Computed values

UFe6Ge6 in P6/mmm, no. 191 by r2SCAN (remark: doubtful) -> E_form -0.10 eV per atom
LaZnSbO in P4/nmm, no. 129 by r2SCAN -> E_form -1.95 eV per atom